DFT results

formula	space group	theory	result
orthorhombic TiZrPb$_2$O$_6$	Imm2	DFT (LDA)	cell volume V (20 atoms) 258.9 Å³
Mn2Co	I4/mmm	DFT (r2SCAN)	unit cell volume 75.30 Å³; number of formula units Z 2
hexagonal GaInSc$_4$N$_2$	P$\bar{6}$m2	DFT (r2SCAN)	cell volume 131.5 Å³; number of formula units Z 1
monoclinic SiPN$_3$	Cc	DFT (r2SCAN)	unit cell volume (Z = 4) 224.4 Å³